DFT results

At the r2SCAN+rVV10 level, calcium tetrahydroxyborate (P-1) shows an elastic modulus c11 of 95.9 GPa, an elastic modulus c12 of 45.2 GPa, an elastic modulus c13 of 31.0 GPa, an elastic modulus c22 of 92.4 GPa, an elastic modulus c23 of 25.7 GPa and an elastic modulus c33 of 79.4 GPa. At the r²SCAN level, ordered Ba0.25Sr0.75F2 (Pm-3m) shows an elastic modulus c11 of 117 GPa, an elastic modulus c12 of 46.9 GPa and an elastic modulus c44 of 30.5 GPa. At the r²SCAN level, Ti10CoSb5 (I422) shows an elastic modulus c11 of 239 GPa, an elastic modulus c12 of 94.1 GPa, an elastic modulus c13 of 64.8 GPa, an elastic modulus c33 of 208 GPa, an elastic modulus c44 of 51.1 GPa and an elastic modulus c66 of 88.5 GPa. At the r²SCAN level, ZrAu2Zn6 (C2/m) shows an elastic modulus c46 of 14.2 GPa. According to r2SCAN+rVV10, Sr3P2S8 (R-3c) has an elastic modulus c11 of 45.2 GPa, an elastic modulus c12 of 22.0 GPa, an elastic modulus c13 of 22.4 GPa, an elastic modulus c33 of 65.4 GPa, an elastic modulus c44 of 6.9 GPa and an elastic modulus c14 of 1.4 GPa. At the r²SCAN level, Sr2IrCuIn4 (Amm2) shows an elastic modulus c11 of 95.5 GPa, an elastic modulus c12 of 54.2 GPa, an elastic modulus c13 of 28.4 GPa, an elastic modulus c22 of 107 GPa, an elastic modulus c23 of 38.1 GPa and an elastic modulus c33 of 63.6 GPa. At the r²SCAN level, NaSc(SO4)2 (C2/m) shows an elastic modulus c44 of 31.2 GPa, an elastic modulus c55 of 21.5 GPa, an elastic modulus c66 of 31.6 GPa, an elastic modulus c15 of 9.9 GPa, an elastic modulus c25 of 12.4 GPa and an elastic modulus c35 of 7.3 GPa. According to r²SCAN, Hf2S3 (R-3) has an elastic modulus c11 of 154 GPa, an elastic modulus c12 of 40.8 GPa, an elastic modulus c13 of 64.9 GPa, an elastic modulus c33 of 144 GPa, an elastic modulus c44 of 65.2 GPa and an elastic modulus c14 of -1.3 GPa. At the r2SCAN+rVV10 level, La2SeS2 (Immm) shows an elastic modulus c44 of 2.9 GPa, an elastic modulus c55 of 33.1 GPa and an elastic modulus c66 of 19.2 GPa. According to r²SCAN, Zr3Rh2PdZn2Al (Amm2) has an elastic modulus c11 of 156 GPa, an elastic modulus c12 of 135 GPa, an elastic modulus c13 of 142 GPa, an elastic modulus c22 of 216 GPa, an elastic modulus c23 of 110 GPa and an elastic modulus c33 of 209 GPa. At the r2SCAN+rVV10 level, C24H32CuN4O6 (P-1) shows an elastic modulus c45 of 2.6 GPa, an elastic modulus c46 of -3.1 GPa and an elastic modulus c56 of 0.8 GPa. At the r2SCAN+rVV10 level, MnHfTe4 (P2/m) shows an elastic modulus c46 of 6.1 GPa. At the r²SCAN level, Zr2MnIr3 (R-3m) shows an elastic modulus c11 of 391 GPa, an elastic modulus c12 of 124 GPa, an elastic modulus c13 of 142 GPa, an elastic modulus c33 of 385 GPa, an elastic modulus c44 of 81.5 GPa and an elastic modulus c14 of 8.6 GPa. At the r²SCAN level, La2InRhO6 (P2_1/c) shows an elastic modulus c44 of 68.3 GPa, an elastic modulus c55 of 49.4 GPa, an elastic modulus c66 of 81.0 GPa, an elastic modulus c15 of -5.2 GPa, an elastic modulus c25 of -4.2 GPa and an elastic modulus c35 of 8.1 GPa. According to r²SCAN, Zr2Se3 (Cc) has an elastic modulus c11 of 125 GPa, an elastic modulus c12 of 39.3 GPa, an elastic modulus c13 of 47.0 GPa, an elastic modulus c22 of 121 GPa, an elastic modulus c23 of 45.9 GPa and an elastic modulus c33 of 112 GPa. According to r²SCAN, ZnBeSe2 (Pmc2_1) has an elastic modulus c44 of 34.4 GPa, an elastic modulus c55 of 33.5 GPa and an elastic modulus c66 of 38.2 GPa. At the r²SCAN level, SrPt2GaSn (P2_1/m) (remark: elastically unstable) shows an elastic modulus c11 of 129 GPa, an elastic modulus c12 of 67.3 GPa, an elastic modulus c13 of 95.7 GPa, an elastic modulus c22 of 139 GPa, an elastic modulus c23 of 92.3 GPa and an elastic modulus c33 of 116 GPa. According to r²SCAN, Pr3Ni4Ge4 (Immm) has an elastic modulus c44 of 51.3 GPa, an elastic modulus c55 of 34.0 GPa and an elastic modulus c66 of 44.4 GPa. At the r²SCAN level, Ca2YTaO6 (P2_1/c) shows an elastic modulus c46 of 6.8 GPa. According to r²SCAN, CuPtO3 (Cmmm) (remark: elastically unstable) has an elastic modulus c44 of -18.8 GPa, an elastic modulus c55 of 49.7 GPa and an elastic modulus c66 of 94.1 GPa. At the r²SCAN level, AgGaAl4 (P2_1/m) shows an elastic modulus c11 of 136 GPa, an elastic modulus c12 of 63.8 GPa, an elastic modulus c13 of 73.9 GPa, an elastic modulus c22 of 133 GPa, an elastic modulus c23 of 68.1 GPa and an elastic modulus c33 of 124 GPa. At the r2SCAN+rVV10 and r2SCAN level, defect stannite ZnIn2Se4 (I-42m) shows an elastic modulus c11 of 54.5 GPa, an elastic modulus c12 of 32.6 GPa, an elastic modulus c13 of 31.0 GPa, an elastic modulus c33 of 54.6 GPa, an elastic modulus c44 of 28.8 GPa and an elastic modulus c66 of 31.4 GPa. According to r²SCAN, ScMo6S8 (P1) has an elastic modulus c45 of -7.5 GPa and an elastic modulus c56 of -0.8 GPa. According to r2SCAN+rVV10, Sr5As2P6 (C2/m) has an elastic modulus c11 of 94.0 GPa, an elastic modulus c12 of 26.0 GPa, an elastic modulus c13 of 28.5 GPa, an elastic modulus c22 of 99.9 GPa, an elastic modulus c23 of 27.0 GPa and an elastic modulus c33 of 89.7 GPa.